First-principles data

tetragonal ZrO2, iron substituting for zirconium by HSE06 -> full width at half maximum of the emission band at 300 K for hole capture at charge -2 0.68 eV
Sr3WN4 (No. 31), tungsten interstitial by r2SCAN with HSE06 band edges (remark: further charges may be stable) -> full width at half maximum of the emission band at 300 K for hole capture at charge +1 0.42 eV
wadeite (K2ZrSi3O9), aluminum substituting for zirconium by r2SCAN with HSE06 band edges (remark: further charges may be stable) -> emission FWHM at 300 K for electron capture in charge state 0 0.92 eV
AlSiO3 (No. 162), chlorine substituting for oxygen by r2SCAN with HSE06 band edges -> full width at half maximum of the emission band at 300 K for hole capture at charge 0 0.87 eV
K2Zr(BO3)2 (No. 166), nitrogen substituting for oxygen by r2SCAN with HSE06 band edges -> emission FWHM at 300 K for electron capture in charge state 0 0.80 eV
CuScSb2S5 (No. 36), antimony-on-scandium antisite by r2SCAN+rVV10 with HSE06 band edges (remark: further charges may be stable) -> emission FWHM at 300 K for electron capture in charge state +2 0.31 eV